First-principles data

AlGa3Ni4La2 (P-4m2) by r2SCAN meta-GGA → average Bader volume per La atom 21.2 Å3, average Bader volume per Ni atom 17.6 Å3, average Bader volume per Ga atom 16.7 Å3, average Bader volume per Al atom 10.9 Å3
MgPo (P63/mmc), temperature: 900, bands: hse06, carriers: electrons, doping: 19 by AMSET without the carriers' screening of phonons (r²SCAN's bands fitted to HSE06's, with spin-orbit coupling) → S (AMSET, n_e = 10¹⁹ cm⁻³, T = 900 K) -176 μV K⁻¹, (S²σ)_max (n-type, T = 900 K, AMSET) 17.9 μW/(cm K²), peak n-type thermoelectric power factor S²σ at 900 K along the most favorable axis, from AMSET 20.2 μW/(cm K²), ratio of the maximum n-type power factor along the best axis to the worst-axis power factor at the same carrier concentration (AMSET, 900 K) 1.2, maximum figure of merit zT under electron doping at 900 K using an assumed lattice thermal conductivity 0.60
MgRu2Ga2 (P4/mbm), (110) surface, ending in 2 Mg over Ru by r2SCAN meta-GGA → work function 3.16 eV
Mn2SrBaO5 (P4/mmm) by r²SCAN+U → closest Mn–O contact distance 1.95 Å, closest Sr–O contact distance 2.57 Å, closest Ba–O contact distance 2.73 Å